Computed values

r2SCAN+rVV10 predicts that WMoTeSeS2 (space group P3m1) has a real part ε1 of the complex permittivity for 633 nm light of 17 and an ε″(633 nm) of 8.0.
r2SCAN gives ZnAl2GeN4 (space group I-42m, tetragonal) (temperature: 300, grain: 20) a highest principal lattice thermal conductivity (LTC) at 300 K from an r2SCAN phonon BTE calculation of 81.32 W/m·K, an average lattice thermal conductivity κL at 300 K without isotope scattering (Boltzmann transport equation, r2SCAN) of 86.69 W/m·K, a four-phonon contribution to the total scattering rate of heat-carrying phonons at 300 K (BTE, r2SCAN) of 2.5 %, a r2SCAN BTE mean free path Λ50 at 50% thermal conductivity accumulation at 300 K of 328.1 nm, a phononic thermal conductivity κph parallel to the crystallographic a axis at 300 K from the BTE at the r2SCAN level of 81.32 W/m·K and a κL along b at 300 K (r2SCAN, phonon BTE) of 81.32 W/m·K.
HSE06 with spin–orbit coupling predicts that TaSiAs (space group P4/nmm, tetragonal) has an intrinsic Saa(300 K) of 19 μV/K, an intrinsic Saa(600 K) of 15 μV/K, an intrinsic Saa(900 K) of 13 μV/K, a Seebeck coefficient along c at zero doping and T = 300 K of -14 μV/K, a Seebeck coefficient along c at zero doping and T = 600 K of -25 μV/K and a Seebeck coefficient along c at zero doping and T = 900 K of -28 μV/K.
r2SCAN with spin–orbit coupling predicts that CuMnIrS4 (space group Imma) has a mL(Cu) with spins along the a direction of 0.003 μ_B, a mL(Ir) with spins along the a direction of 0.005 μ_B and a m_orb(Cu) for M ∥ b of 0.006 μ_B.